First-principles data

According to DFT (r2SCAN), KNa2Tl3F6 (space group C2/m, monoclinic) has a F 2p orbital occupancy per atom of 5.7 and a DOS-weighted average of E − E_VBM over occupied F 2p states of -2.29 eV.

At the r2SCAN+rVV10 level, C7H8N2O8 (space group P-1, triclinic) shows a N 2p orbital occupancy per atom of 3.4 and a DOS-weighted average of E − E_VBM over occupied N 2p states of -3.68 eV.

According to DFT (r2SCAN), MnZn4 (space group C2/m, monoclinic) has a Mn 3d orbital occupancy per atom of 5.8, a band center ε_3d − EF of occupied Mn states of -3.02 eV, a Zn 3d orbital occupancy per atom of 10 and a band center ε_3d − EF of occupied Zn states of -7.75 eV.

According to DFT (r2SCAN), MoFeRuZn (space group F-43m) has a Mo 4d orbital occupancy per atom of 5.4, a band center ε_4d − EF of occupied Mo states of -3.05 eV, a Fe 3d orbital occupancy per atom of 6.7, a band center ε_3d − EF of occupied Fe states of -2.72 eV, a Ru 4d orbital occupancy per atom of 7.5 and a band center ε_4d − EF of occupied Ru states of -2.91 eV.

According to DFT (r2SCAN), TaNb3In (space group C2/m, monoclinic) has an In 5p orbital occupancy per atom of 2.3 and a band center ε_5p − EF of occupied In states of -3.02 eV.

According to DFT (r2SCAN), Ca3LaIn4 (space group P4/mmm, tetragonal) has a La 5d orbital occupancy per atom of 2.2, a band center ε_5d − EF of occupied La states of -1.74 eV, a La 4f orbital occupancy per atom of 0.1, a band center ε_4f − EF of occupied La states of -0.98 eV, an In 5s orbital occupancy per atom of 1.5 and a band center ε_5s − EF of occupied In states of -5.33 eV.

According to DFT (r2SCAN), Zr6AgO (space group P-1, triclinic) has a Zr 4d orbital occupancy per atom of 3.0, a band center ε_4d − EF of occupied Zr states of -1.48 eV, an Ag 4d orbital occupancy per atom of 9.7, a band center ε_4d − EF of occupied Ag states of -5.38 eV, an O 2p orbital occupancy per atom of 4.8 and a band center ε_2p − EF of occupied O states of -7.06 eV.

According to r2SCAN+rVV10, C10H16I2N2O2 (space group P2_1/c, monoclinic) has a N 2p orbital occupancy per atom of 3.9, a DOS-weighted average of E − E_VBM over occupied N 2p states of -8.34 eV, an I 5p orbital occupancy per atom of 5.7 and a DOS-weighted average of E − E_VBM over occupied I 5p states of -0.55 eV.

At the DFT (r2SCAN) level, Mg2RhIr5B2 (space group P4/mbm, tetragonal) shows a Rh 4d orbital occupancy per atom of 8.1, a band center ε_4d − EF of occupied Rh states of -3.17 eV, an Ir 5d orbital occupancy per atom of 8.0, a band center ε_5d − EF of occupied Ir states of -3.42 eV, a B 2p orbital occupancy per atom of 2.6 and a band center ε_2p − EF of occupied B states of -5.55 eV.

At the r2SCAN+rVV10 level, LiAlBr4 (space group P-42c, tetragonal) shows an Al 3p orbital occupancy per atom of 1.6, a Br 4p orbital occupancy per atom of 5.4 and a DOS-weighted average of E − E_VBM over occupied Br 4p states of -1.37 eV.

At the DFT (r2SCAN) level, Y2NiRu3 (space group R-3m, rhombohedral) shows an Y 4d orbital occupancy per atom of 2.1, a band center ε_4d − EF of occupied Y states of -2.43 eV, a Ni 3d orbital occupancy per atom of 8.8, a band center ε_3d − EF of occupied Ni states of -1.87 eV, a Ru 4d orbital occupancy per atom of 7.3 and a band center ε_4d − EF of occupied Ru states of -2.60 eV.

According to DFT (r2SCAN), Zr3NbAl2 (space group P-3m1, trigonal) has a Zr 4d orbital occupancy per atom of 3.1, a band center ε_4d − EF of occupied Zr states of -1.52 eV, a Nb 4d orbital occupancy per atom of 4.3, a band center ε_4d − EF of occupied Nb states of -1.33 eV, an Al 3p orbital occupancy per atom of 2.3 and a band center ε_3p − EF of occupied Al states of -2.00 eV.

At the DFT (r2SCAN) level, MgPt3In5 (space group C2/c) shows a Pt 5d orbital occupancy per atom of 9.1, a band center ε_5d − EF of occupied Pt states of -3.42 eV, an In 5s orbital occupancy per atom of 1.2, a band center ε_5s − EF of occupied In states of -5.81 eV, an In 5p orbital occupancy per atom of 2.0 and a band center ε_5p − EF of occupied In states of -3.45 eV.

At the DFT (r2SCAN) level, LaMnAlGe2 (space group I-4m2, tetragonal) shows an Al 3p orbital occupancy per atom of 2.1, a band center ε_3p − EF of occupied Al states of -4.51 eV, a Ge 4s orbital occupancy per atom of 1.3, a band center ε_4s − EF of occupied Ge states of -9.14 eV, a Ge 4p orbital occupancy per atom of 3.0 and a band center ε_4p − EF of occupied Ge states of -3.40 eV.

According to DFT (r2SCAN), LaPt6B2 (space group P6/mmm, hexagonal) has a La 5d orbital occupancy per atom of 2.0, a band center ε_5d − EF of occupied La states of -3.57 eV, a La 4f orbital occupancy per atom of 0.2, a band center ε_4f − EF of occupied La states of -2.76 eV, a Pt 5d orbital occupancy per atom of 8.9 and a band center ε_5d − EF of occupied Pt states of -3.75 eV.

At the DFT (r2SCAN) level, Sr2IrCu3Ga4 (space group P-4m2) shows a Ga 4p orbital occupancy per atom of 2.5 and a band center ε_4p − EF of occupied Ga states of -2.65 eV.

At the DFT (r2SCAN) level, Na4CuAuAs2 (space group C2/m) shows an As 4p orbital occupancy per atom of 4.5 and a DOS-weighted average of E − E_VBM over occupied As 4p states of -2.02 eV.

According to DFT (r2SCAN), Pd2ZnAl2 (space group P4/mbm) has a Pd 4d orbital occupancy per atom of 9.4, a band center ε_4d − EF of occupied Pd states of -4.29 eV, a Zn 3d orbital occupancy per atom of 10, a band center ε_3d − EF of occupied Zn states of -7.80 eV, an Al 3p orbital occupancy per atom of 2.4 and a band center ε_3p − EF of occupied Al states of -4.05 eV.

At the r2SCAN+rVV10 level, HgInSeCl (space group P3m1) shows a Hg 5d orbital occupancy per atom of 10, a DOS-weighted average of E − E_VBM over occupied Hg 5d states of -4.48 eV, an In 5s orbital occupancy per atom of 1.0, a DOS-weighted average of E − E_VBM over occupied In 5s states of -6.71 eV, an In 5p orbital occupancy per atom of 1.5 and a Se 4p orbital occupancy per atom of 4.5.

According to DFT (r2SCAN), K2HI2O6Cl (space group Pca2_1, orthorhombic) has a K 3p orbital occupancy per atom of 6.0, a DOS-weighted average of E − E_VBM over occupied K 3p states of -11.16 eV, a H 1s orbital occupancy per atom of 0.3, a DOS-weighted average of E − E_VBM over occupied H 1s states of -6.89 eV, an I 5p orbital occupancy per atom of 2.3 and a DOS-weighted average of E − E_VBM over occupied I 5p states of -5.04 eV.

At the DFT (r2SCAN) level, La14ZnIn (space group P4/mmm, tetragonal) shows an In 5s orbital occupancy per atom of 1.2, a band center ε_5s − EF of occupied In states of -5.19 eV, an In 5p orbital occupancy per atom of 2.1 and a band center ε_5p − EF of occupied In states of -1.24 eV.

According to DFT (r2SCAN), Ta2Co3Ga (space group P6_3/mmc, hexagonal) has a Ta 5d orbital occupancy per atom of 4.1, a band center ε_5d − EF of occupied Ta states of -2.25 eV, a Co 3d orbital occupancy per atom of 7.7, a band center ε_3d − EF of occupied Co states of -2.93 eV, a Ga 4s orbital occupancy per atom of 1.2 and a band center ε_4s − EF of occupied Ga states of -7.77 eV.

According to r2SCAN+rVV10, Sb(SO4)2 (space group P-3m1, trigonal) has an O 2p orbital occupancy per atom of 4.8 and a band center ε_2p − EF of occupied O states of -4.50 eV.

At the r2SCAN+rVV10 level, BiSnSe (space group P3m1) shows a Bi 6s orbital occupancy per atom of 1.8, a DOS-weighted average of E − E_VBM over occupied Bi 6s states of -10.80 eV, a Bi 6p orbital occupancy per atom of 3.1, a DOS-weighted average of E − E_VBM over occupied Bi 6p states of -2.62 eV, a Sn 5s orbital occupancy per atom of 1.8 and a DOS-weighted average of E − E_VBM over occupied Sn 5s states of -6.33 eV.